Compound  Space group  System  Functional  Theoretical electronic band gap [eV]  observed
Rb2PdSe2  Immm  -  DFT-HSE06  1.83  -
Cs₂AgCoF₆  No. 139  -  r2SCAN+U  1.14  -
InBO2  P21  -  DFT-HSE06  2.06  -
NaCuS  No. 62  -  DD-r2SCANH with spin-orbit coupling  3.16  -
YPd₂Cd  No. 225  -  DFT-r2SCAN  0.00  -
zinc-blende ZnSe  -  uniaxial ε_[001] = -2.4%, ε⊥ = 0  PW91  1.37  unstrained ZnSe (zincblende, F-43m): band gap = 2.67 eV
Fr5Pb2F9  R32  start: r²SCAN  GW (G0W0@r2SCAN)  5.69  -
K₂HgO₂  No. 139  -  DFT-r2SCAN  2.48  -
UTa4Si3  I4/mcm  -  DFT-PBE  0.00  -
KLaSiS₄  No. 4  -  r2SCAN+rVV10  3.04  -
LiAgAl₂Se₄  No. 82  -  DFT-HSE06  3.14  -
WSi2N4  P63/mmc  -  DFT-r2SCAN  2.12  -